ordered Mg0.5Cd0.5S [P3m1]
functional: PBEsol on HSE06 bands with spin–orbit coupling
isotropically averaged electron mobility μe at room temperature: 261.3 cm2/V·s
μn (⊥ c, T = 300 K): 272.3 cm2/V·s
c-axis electron mobility μn (300 K): 239.3 cm2/V·s
electron mobility along the stress direction at room temperature: 272.3 cm2/V·s
mean electron mobility transverse to the applied stress at room temperature: 255.8 cm2/V·s
directionally averaged hole mobility at room temperature: 17.13 cm2/V·s